Q: What does hybrid DFT (HSE06) give for a nearest-neighbor V(O)–Ge(Al) pair in alpha-alumina (R-3c) (remark: Ge_Al–v_O(-3) can rearrange into a lower defect; Ge_Al–v_O can rearrange into a lower defect)?
A: The (2-/3-) defect level above the top of the valence band is 7.03 eV and the (2-/3-) defect level below the bottom of the conduction band is 1.08 eV.

Task: estimate the DFT (r2SCAN) result for a nearest-neighbor N(O)–Lu(Hf) pair in monoclinic hafnium oxide (P21/c) (remark: the host may rearrange around Lu_Hf–N_O(+1)).
Answer: (1+/2-) defect level above the top of the valence band 1.26 eV

Q: What does hybrid DFT (HSE06) give for O vacancy in Ba3P6O6N8 (P-3)?
A: The (2+/1+) defect level above the top of the valence band is 0.59 eV, the (2+/1+) defect level below the bottom of the conduction band is 5.44 eV, the (1+/0) defect level above the top of the valence band is 1.02 eV and the (1+/0) defect level below the bottom of the conduction band is 5.00 eV.

Q: What does r2SCAN with HSE06 band edges give for Sc(i) in 2H-copper scandium oxide (remark: further charges may be stable)?
A: The (3+/2+) defect level above the top of the valence band is 1.93 eV, the (3+/2+) defect level below the bottom of the conduction band is 1.74 eV, the (2+/1+) defect level above the top of the valence band is 2.00 eV, the (2+/1+) defect level below the bottom of the conduction band is 1.67 eV, the (1+/1-) defect level above the top of the valence band is 2.43 eV and the (1+/1-) defect level below the bottom of the conduction band is 1.24 eV.

Task: estimate the DFT (r2SCAN) result for N on O's site next to N on O's site in α-quartz GeO2 (P3121) (remark: the host may rearrange around N_O–N_O(+2)).
Answer: (2+/1+) defect level above the top of the valence band 0.86 eV

Task: estimate the hybrid DFT (HSE06) result for Hf(Ba) in tetragonal BaHfN2 (P4/nmm) (remark: further charges may be stable).
Answer: (2+/1+) defect level above the top of the valence band 1.93 eV and (2+/1+) defect level below the bottom of the conduction band 0.36 eV

Q: What does DD-RSH-CAM give for Pb(Bi) in monoclinic Bi3InMo2O12 (C2/c) (site 4e at 0 0.16 0.25)?
A: The (1+/0) defect level above the top of the valence band is 1.09 eV, the (1+/0) defect level below the bottom of the conduction band is 3.62 eV, the (0/1-) defect level above the top of the valence band is 1.21 eV and the (0/1-) defect level below the bottom of the conduction band is 3.50 eV.

Q: What does r2SCAN+rVV10 with HSE06 band edges give for V(Te) in orthorhombic Cd4Te3S (Pmn21) (site 2a at 0 0.16 0.62) (remark: further charges may be stable)?
A: The (2+/0) defect level above the top of the valence band is 0.87 eV and the (2+/0) defect level below the bottom of the conduction band is 0.77 eV.

Task: estimate the r2SCAN with HSE06 band edges result for Rh(Y) in monoclinic La2YRhO6 (P21/c) (remark: further charges may be stable).
Answer: (0/1-) defect level above the top of the valence band 2.10 eV, (0/1-) defect level below the bottom of the conduction band 1.53 eV, (1-/2-) defect level above the top of the valence band 2.26 eV and (1-/2-) defect level below the bottom of the conduction band 1.37 eV

Q: What does DD-RSH-CAM give for O vacancy in La3Ga5SnO14 (P321) (site 6g at 0.08 0.23 0.76) (remark: further charges may be stable; By its imaginary polar vibration the perfect crystal would distort at 0 K, and these numbers are for the undistorted form)?
A: The (2+/0) defect level above the top of the valence band is 4.17 eV and the (2+/0) defect level below the bottom of the conduction band is 2.46 eV.

Q: What does hybrid DFT (HSE06) give for Sb(Sn) in rhombohedral CaSnF6 (R-3)?
A: The (1+/0) defect level above the top of the valence band is 5.72 eV, the (1+/0) defect level below the bottom of the conduction band is 2.43 eV, the (0/1-) defect level above the top of the valence band is 6.01 eV and the (0/1-) defect level below the bottom of the conduction band is 2.14 eV.

Q: What does r2SCAN with HSE06 band edges give for Zr(Lu) in rhombohedral Lu6WO12 (R-3) (remark: further charges may be stable)?
A: The (1+/0) defect level above the top of the valence band is 3.22 eV and the (1+/0) defect level below the bottom of the conduction band is 1.10 eV.

Q: What does hybrid DFT (HSE06) give for a nearest-neighbor C(i)–Si(C) pair in cubic diamond (carbon)?
A: The (1+/0) defect level above the top of the valence band is 0.94 eV, the (1+/0) defect level below the bottom of the conduction band is 4.36 eV, the (0/2-) defect level above the top of the valence band is 3.84 eV and the (0/2-) defect level below the bottom of the conduction band is 1.46 eV.

Task: estimate the hybrid DFT (HSE06) result for Au(i) in triclinic Au3ScO6 (P-1) (remark: further charges may be stable).
Answer: (0/1-) defect level above the top of the valence band 1.85 eV and (0/1-) defect level below the bottom of the conduction band 0.69 eV

Q: What does hybrid DFT (HSE06) give for N(O) in orthorhombic BaMgO2 (Cmcm) (site 4c at 0 0.69 0.25)?
A: The (1+/0) defect level above the top of the valence band is 1.25 eV, the (1+/0) defect level below the bottom of the conduction band is 3.44 eV, the (0/1-) defect level above the top of the valence band is 2.55 eV and the (0/1-) defect level below the bottom of the conduction band is 2.14 eV.

Task: estimate the DD-RSH-CAM result for Mg on Al's site in GaAlF6 (R-3) (remark: further charges may be stable).
Answer: (1+/0) defect level above the top of the valence band 3.21 eV, (1+/0) defect level below the bottom of the conduction band 10.44 eV, (0/1-) defect level above the top of the valence band 4.76 eV and (0/1-) defect level below the bottom of the conduction band 8.89 eV

Task: estimate the r2SCAN with HSE06 band edges result for S(i) in monoclinic YIn3S6 (P21/m).
Answer: (2+/0) defect level above the top of the valence band 0.86 eV and (2+/0) defect level below the bottom of the conduction band 1.12 eV

Q: What does DD-RSH-CAM give for V(S) in rhombohedral KPt2S3 (R-3m)?
A: The (1-/2-) defect level above the top of the valence band is 2.47 eV and the (1-/2-) defect level below the bottom of the conduction band is 0.03 eV.

Task: estimate the hybrid DFT (HSE06) result for interstitial F in Rb2NaAl6F21 (C2) (remark: By its imaginary polar vibration the perfect crystal would distort at 0 K, and these numbers are for the undistorted form).
Answer: (1+/0) defect level above the top of the valence band 1.04 eV, (1+/0) defect level below the bottom of the conduction band 8.52 eV, (0/1-) defect level above the top of the valence band 4.36 eV and (0/1-) defect level below the bottom of the conduction band 5.21 eV

Q: What does r2SCAN with HSE06 band edges give for Li(Be) in tetragonal SrBe2N2 (I4/mcm) (remark: further charges may be stable)?
A: The (0/1-) defect level above the top of the valence band is 1.01 eV and the (0/1-) defect level below the bottom of the conduction band is 2.05 eV.

Q: What does hybrid DFT (HSE06) give for Li(Cd) in Suzuki phase Na6CdCl8?
A: The (1+/0) defect level above the top of the valence band is 0.55 eV, the (1+/0) defect level below the bottom of the conduction band is 5.05 eV, the (0/1-) defect level above the top of the valence band is 0.87 eV and the (0/1-) defect level below the bottom of the conduction band is 4.72 eV.

Q: What does DD-RSH-CAM give for interstitial H in KAuS5 (Ibam)?
A: The (1+/0) defect level above the top of the valence band is 1.41 eV, the (1+/0) defect level below the bottom of the conduction band is 1.87 eV, the (0/1-) defect level above the top of the valence band is 1.76 eV and the (0/1-) defect level below the bottom of the conduction band is 1.52 eV.

Task: estimate the DD-RSH-CAM result for N(O) in trigonal YAlTeO6 (P-31c).
Answer: (3+/2+) defect level above the top of the valence band 1.89 eV, (3+/2+) defect level below the bottom of the conduction band 5.63 eV, (0/1-) defect level above the top of the valence band 4.47 eV and (0/1-) defect level below the bottom of the conduction band 3.04 eV

Task: estimate the hybrid DFT (HSE06) result for C on As's site in CdSiAsP (Cc).
Answer: (0/1-) defect level above the top of the valence band 0.02 eV and (0/1-) defect level below the bottom of the conduction band 1.79 eV

Q: What does hybrid DFT (HSE06) give for S(F) in hexagonal YF3 (yttrium fluoride) (P63/m) (remark: further charges may be stable)?
A: The (0/1-) defect level above the top of the valence band is 5.20 eV and the (0/1-) defect level below the bottom of the conduction band is 5.23 eV.

Task: estimate the r2SCAN with HSE06 band edges result for O(As) in skutterudite cobalt triarsenide (remark: further charges may be stable).
Answer: (0/1-) defect level above the top of the valence band 0.45 eV and (0/1-) defect level below the bottom of the conduction band 0.15 eV

Task: estimate the DD-RSH-CAM result for Sb(Sn) in tetragonal MgSnP2 (I-42d).
Answer: (1+/0) defect level above the top of the valence band 1.80 eV, (1+/0) defect level below the bottom of the conduction band 0.45 eV, (0/1-) defect level above the top of the valence band 2.16 eV and (0/1-) defect level below the bottom of the conduction band 0.08 eV

Task: estimate the DD-RSH-CAM result for V on W's site in La2W2O9 (P-1) (site 2i at 0.34 0.35 0.8).
Answer: (1+/1-) defect level above the top of the valence band 2.45 eV, (1+/1-) defect level below the bottom of the conduction band 3.15 eV and (1-/2-) defect level above the top of the valence band 3.15 eV

Task: estimate the hybrid DFT (HSE06) result for O on P's site in Ca3InP3 (Pnma) (site 4c at 0.1 0.25 0.89).
Answer: (1+/1-) defect level above the top of the valence band 0.70 eV and (1+/1-) defect level below the bottom of the conduction band 0.98 eV

Q: What does r2SCAN+rVV10 with HSE06 band edges give for C(O) in triclinic Te2O3F2 (P-1) (site 2i at 0.01 0.87 0.7) (remark: further charges may be stable)?
A: The (4+/3+) defect level above the top of the valence band is 1.55 eV, the (4+/3+) defect level below the bottom of the conduction band is 3.11 eV, the (3+/2+) defect level above the top of the valence band is 1.62 eV, the (3+/2+) defect level below the bottom of the conduction band is 3.04 eV, the (2+/2-) defect level above the top of the valence band is 2.62 eV and the (2+/2-) defect level below the bottom of the conduction band is 2.04 eV.

Q: What does hybrid DFT (HSE06) give for H(i) in monoclinic Na3SiSe4 (P21/c)?
A: The (1+/1-) defect level above the top of the valence band is 1.10 eV and the (1+/1-) defect level below the bottom of the conduction band is 1.63 eV.

Q: What does hybrid DFT (HSE06) give for F(i) in cubic barium fluoride (Fm-3m) (remark: further charges may be stable)?
A: The (0/1-) defect level above the top of the valence band is 1.63 eV and the (0/1-) defect level below the bottom of the conduction band is 7.14 eV.